Calculated properties

Compound  Space group  Method  Remark  Magnetic moment per formula unit [μB]
ScHf3Pt4Ge4  P-43m  DFT-LDA  -  0.00
Ca<sub>3</sub>HfO<sub>5</sub>  No. 14  r2SCAN meta-GGA  -  0.00
Ruddlesden-Popper SrLa<sub>2</sub>Al<sub>2</sub>O<sub>7</sub>  -  r2SCAN meta-GGA  -  0.00
YbPaO<sub>3</sub>  No. 62  r2SCAN meta-GGA  the magnetic order is undecided  1.0
MgIrF7  Imma  r2SCAN meta-GGA  -  0.00
NiRe<sub>2</sub>O<sub>8</sub>  No. 164  mBJ  -  2.00
RbErHgCl<sub>6</sub>  No. 149  r2SCAN+rVV10  4f moments left out  0.00
PaSc<sub>5</sub>C<sub>5</sub>  No. 8  r2SCAN meta-GGA  -  0.00